Task: estimate the r²SCAN+rVV10 result for Bi$_{4}$Rh$_{2}$Ca$_{3}$ (C2/m) (remark: metallic, and in good metals electrons carry most of the heat).
Answer: ratio of bulk to shear moduli (K/G) 3.26, speed of sound (longitudinal) 3.03 km s⁻¹, S-wave velocity V$_{S}$ 1.41 km s⁻¹, mean sound velocity v$_{m}$ 1.59 km s⁻¹, characteristic Debye temperature Θ 159 K and κ$_{L}$,min 0.37 W/(m K)

Q: What does DFT-r2SCAN give for V$_{2}$Te$_{3}$ (P$\bar{1}$) (remark: metallic, and in good metals electrons carry most of the heat)?
A: The ratio of bulk to shear moduli (K/G) is 1.59, the speed of sound (longitudinal) is 3.80 km s⁻¹, the S-wave velocity V$_{S}$ is 2.23 km s⁻¹, the mean sound velocity v$_{m}$ is 2.47 km s⁻¹, the characteristic Debye temperature Θ is 250 K and the κ$_{L}$,min is 0.53 W/(m K).

Q: What does DFT-r2SCAN give for In$_{4}$PdSc$_{5}$ (P4/mmm) (remark: metallic, and in good metals electrons carry most of the heat)?
A: The ratio of bulk to shear moduli (K/G) is 2.17, the speed of sound (longitudinal) is 4.52 km s⁻¹, the S-wave velocity V$_{S}$ is 2.41 km s⁻¹, the mean sound velocity v$_{m}$ is 2.70 km s⁻¹, the characteristic Debye temperature Θ is 289 K and the κ$_{L}$,min is 0.67 W/(m K).

Task: estimate the DFT-r2SCAN result for YIrF7 (P21/c).
Answer: ratio of bulk to shear moduli (K/G) 1.77, speed of sound (longitudinal) 4.24 km s⁻¹, S-wave velocity V$_{S}$ 2.41 km s⁻¹, mean sound velocity v$_{m}$ 2.67 km s⁻¹, characteristic Debye temperature Θ 329 K and κ$_{L}$,min 0.86 W/(m K)

Q: What does DFT-r2SCAN give for MoBa$_{3}$O$_{6}$ (C2/m)?
A: The ratio of bulk to shear moduli (K/G) is 4.32, the speed of sound (longitudinal) is 4.66 km s⁻¹, the S-wave velocity V$_{S}$ is 1.96 km s⁻¹, the mean sound velocity v$_{m}$ is 2.22 km s⁻¹, the characteristic Debye temperature Θ is 257 K and the κ$_{L}$,min is 0.73 W/(m K).

Q: What does DFT-r2SCAN give for PtZnF$_{6}$ (P$\bar{3}$1c)?
A: The ratio of bulk to shear moduli (K/G) is 1.85, the speed of sound (longitudinal) is 3.73 km s⁻¹, the S-wave velocity V$_{S}$ is 2.09 km s⁻¹, the mean sound velocity v$_{m}$ is 2.33 km s⁻¹, the characteristic Debye temperature Θ is 302 K and the κ$_{L}$,min is 0.83 W/(m K).

Q: What does r²SCAN+rVV10 give for C12H8O10P2W2 (P-1)?
A: The ratio of bulk to shear moduli (K/G) is 1.89, the speed of sound (longitudinal) is 2.71 km s⁻¹, the S-wave velocity V$_{S}$ is 1.51 km s⁻¹, the mean sound velocity v$_{m}$ is 1.68 km s⁻¹, the characteristic Debye temperature Θ is 210 K and the κ$_{L}$,min is 0.56 W/(m K).

Q: What does DFT-r2SCAN give for LaBiV2O8 (I-4m2)?
A: The ratio of bulk to shear moduli (K/G) is 3.43, the speed of sound (longitudinal) is 5.51 km s⁻¹, the S-wave velocity V$_{S}$ is 2.53 km s⁻¹, the mean sound velocity v$_{m}$ is 2.85 km s⁻¹, the characteristic Debye temperature Θ is 345 K and the κ$_{L}$,min is 0.98 W/(m K).

Q: What does DFT-r2SCAN give for NbSmNaKO$_{5}$ (P4/nmm)?
A: The ratio of bulk to shear moduli (K/G) is 2.05, the speed of sound (longitudinal) is 5.42 km s⁻¹, the S-wave velocity V$_{S}$ is 2.95 km s⁻¹, the mean sound velocity v$_{m}$ is 3.29 km s⁻¹, the characteristic Debye temperature Θ is 399 K and the κ$_{L}$,min is 1.0 W/(m K).

Task: estimate the DFT-r2SCAN result for MgCa$_{3}$Sr$_{2}$ (Cmmm) (remark: metallic, and in good metals electrons carry most of the heat).
Answer: ratio of bulk to shear moduli (K/G) 1.95, speed of sound (longitudinal) 3.68 km s⁻¹, S-wave velocity V$_{S}$ 2.03 km s⁻¹, mean sound velocity v$_{m}$ 2.27 km s⁻¹, characteristic Debye temperature Θ 192 K and κ$_{L}$,min 0.35 W/(m K)

Q: What does DFT-r2SCAN give for Ag$_{2}$YLa$_{6}$ (C2/m) (remark: metallic, and in good metals electrons carry most of the heat)?
A: The ratio of bulk to shear moduli (K/G) is 2.05, the speed of sound (longitudinal) is 2.94 km s⁻¹, the S-wave velocity V$_{S}$ is 1.60 km s⁻¹, the mean sound velocity v$_{m}$ is 1.79 km s⁻¹, the characteristic Debye temperature Θ is 166 K and the κ$_{L}$,min is 0.33 W/(m K).

Q: What does DFT-r2SCAN give for Zn$_{3}$PtIr$_{2}$Y$_{2}$La (Amm2) (remark: metallic, and in good metals electrons carry most of the heat)?
A: The ratio of bulk to shear moduli (K/G) is 2.93, the speed of sound (longitudinal) is 3.95 km s⁻¹, the S-wave velocity V$_{S}$ is 1.91 km s⁻¹, the mean sound velocity v$_{m}$ is 2.15 km s⁻¹, the characteristic Debye temperature Θ is 237 K and the κ$_{L}$,min is 0.59 W/(m K).

Q: What does DFT-r2SCAN give for high-temperature BaSiO$_{3}$?
A: The ratio of bulk to shear moduli (K/G) is 1.94, the speed of sound (longitudinal) is 4.83 km s⁻¹, the S-wave velocity V$_{S}$ is 2.67 km s⁻¹, the mean sound velocity v$_{m}$ is 2.97 km s⁻¹, the characteristic Debye temperature Θ is 351 K and the κ$_{L}$,min is 0.89 W/(m K).

Q: What does DFT-r2SCAN give for Ti4C3 (R-3m) (remark: metallic, and in good metals electrons carry most of the heat)?
A: The ratio of bulk to shear moduli (K/G) is 2.51, the speed of sound (longitudinal) is 7.78 km s⁻¹, the S-wave velocity V$_{S}$ is 3.97 km s⁻¹, the mean sound velocity v$_{m}$ is 4.45 km s⁻¹, the characteristic Debye temperature Θ is 586 K and the κ$_{L}$,min is 1.7 W/(m K).

Task: estimate the DFT-r2SCAN result for Al$_{4}$Ni$_{2}$HfY (Amm2) (remark: metallic, and in good metals electrons carry most of the heat).
Answer: ratio of bulk to shear moduli (K/G) 1.53, speed of sound (longitudinal) 6.02 km s⁻¹, S-wave velocity V$_{S}$ 3.56 km s⁻¹, mean sound velocity v$_{m}$ 3.95 km s⁻¹, characteristic Debye temperature Θ 463 K and κ$_{L}$,min 1.1 W/(m K)

Task: estimate the r²SCAN+rVV10 result for SbTe$_{3}$ (P4/mmm) (remark: metallic, and in good metals electrons carry most of the heat).
Answer: ratio of bulk to shear moduli (K/G) 5.42, speed of sound (longitudinal) 3.28 km s⁻¹, S-wave velocity V$_{S}$ 1.26 km s⁻¹, mean sound velocity v$_{m}$ 1.43 km s⁻¹, characteristic Debye temperature Θ 135 K and κ$_{L}$,min 0.33 W/(m K)